First-principles data

## IrFe4Ti [F-43m]
r²SCAN + spin-orbit coupling results
orbital moment μ_L of Ti for spins parallel to the a axis: -0.065 μB
orbital moment μ_L of Fe for spins parallel to the a axis: 0.076 μB
orbital moment μ_L of Ir for spins parallel to the a axis: 0.143 μB

## CaRu2GeP [I4mm]
DFT-r2SCAN results
occupation n_3p per P atom: 3.5
P 3p-band center vs. E_F (occupied states): -4.72 eV